| compound | symmetry | system | functional | remark | result | measured |
|---|---|---|---|---|---|---|
| MoSrF6 | #12 | - | r2SCAN+U | - | theoretical density 3.04 g/cm³ | - |
| BiGa2In9 | #123 | - | r²SCAN | elastically unstable | theoretical density 7.46 g/cm³ | - |
| In6Ba2Ge3 | #189 | - | r²SCAN | elastically unstable | theoretical density 6.29 g/cm³ | - |
| Ca4SnO2 | Pnma | - | r²SCAN | - | theoretical density 3.25 g/cm³; ΔE vs. competing phases 288 meV/atom; cohesive energy of the solid 4.39 eV per atom; DOS at the Fermi level 0.27 per eV per atom | - |
| Ti2AgO5 | #63 | - | r²SCAN | - | theoretical density 4.78 g/cm³; ΔE vs. competing phases 101 meV/atom; cohesive energy of the solid 5.74 eV per atom | - |
| NiBa4Se3 | #139 | - | r2SCAN+rVV10 | - | theoretical density 5.02 g/cm³; ΔE vs. competing phases 147 meV/atom; cohesive energy of the solid 4.39 eV per atom | - |
| GaRhO3 | R-3 | no spin | r2SCAN+U | - | theoretical density 7.19 g/cm³ | - |
| Sc3SiB5 | #164 | - | r2SCAN+rVV10 | - | theoretical density 3.55 g/cm³; ΔE vs. competing phases 109 meV/atom; cohesive energy of the solid 6.19 eV per atom; DOS at the Fermi level 0.37 per eV per atom | - |
| AlWGe | #153 | - | r²SCAN | - | theoretical density 10.53 g/cm³; ΔE vs. competing phases 20 meV/atom; cohesive energy of the solid 5.22 eV per atom; DOS at the Fermi level 0.58 per eV per atom | - |
| In5As3S3 | #25 | - | r2SCAN+rVV10 | - | theoretical density 4.83 g/cm³; ΔE vs. competing phases 55 meV/atom; cohesive energy of the solid 3.37 eV per atom | - |
| melt-quenched amorphous Ge–Si–Te–Se (28 at.% Ge, 17 at.% Si, 29 at.% Te and 26 at.% Se) | - | - | r2SCAN+rVV10 | a learned potential made the glass | mass per unit volume 4.53 g/cm³ | - |
| calcium nitride | #155 | - | r²SCAN | - | theoretical density 2.71 g/cm³; ΔE vs. competing phases 207 meV/atom; cohesive energy of the solid 3.91 eV per atom | Ca3N2 (β): density 2.64 g/cm³ (X-ray) |
| MoWSe4 | #35 | - | r2SCAN+rVV10 | elastically unstable | theoretical density 7.85 g/cm³ | - |
| FeRhCaGe2 | #119 | - | GGA-PBEsol | - | theoretical density 6.748 g/cm³; mean nearest-neighbour distance 2.539 Å; cell length a 4.079 Å; lattice constant c 10.18 Å; average distance from the Rh site to its 4 nearest neighbors 2.382 Å | - |
| Ga4Ge9P10Te3 | #200 | - | r2SCAN+rVV10 | - | theoretical density 5.03 g/cm³; ΔE vs. competing phases 78 meV/atom; cohesive energy of the solid 3.63 eV per atom | - |
| NiAl2O4 | P1 | - | r2SCAN+U | - | theoretical density 4.49 g/cm³; ΔE vs. competing phases 27 meV/atom | NiAl2O4 (cubic, Fd-3m): density 4.45 g/cm³ (theoretical density) |
| melt-quenched amorphous As–Se (21 at.% As and 79 at.% Se) | - | - | a learned potential | - | mass per unit volume 4.172 g/cm³; total atom concentration 32.158 atoms/nm³; ⟨CN⟩ 2.212 | - |
| GePN3 | P21 | - | r²SCAN | - | theoretical density 4.05 g/cm³; ΔE vs. competing phases 24 meV/atom; cohesive energy of the solid 4.60 eV per atom | - |
| BaCaI4 | P2/c | - | r2SCAN+rVV10 | - | theoretical density 4.37 g/cm³; ΔE vs. competing phases 41 meV/atom; cohesive energy of the solid 3.64 eV per atom | - |
| rhenium triboride | #187 | - | r²SCAN | - | theoretical density 10.80 g/cm³; ΔE vs. competing phases 45 meV/atom; cohesive energy of the solid 6.77 eV per atom; DOS at the Fermi level 0.11 per eV per atom | - |
| spinel zinc gallate | #227 | +1.5% uniaxial deformation along [110] | HSE | - | theoretical density 6.128 g/cm³; mean nearest-neighbour distance 1.979 Å; minimum first-shell distance around Ga 1.980 Å; longest Ga–X distance (X = first-shell neighbor) 2.002 Å; mean ε_trans -0.438 % | unstrained ZnGa2O4 (spinel, Fd-3m): density 6.08 g/cm³ (X-ray density) |
| BaMn2Si2O7 | C2/c | - | r2SCAN+U | - | theoretical density 4.15 g/cm³; ΔE vs. competing phases -5 meV/atom | - |
| Ti2HfO5 | #4 | - | r2SCAN+U | - | theoretical density 5.76 g/cm³; ΔE vs. competing phases 29 meV/atom | - |
| Ba3Cd2As2S2 | R-3m | - | r2SCAN+rVV10 | - | theoretical density 5.30 g/cm³; ΔE vs. competing phases 1 meV/atom; cohesive energy of the solid 3.93 eV per atom | - |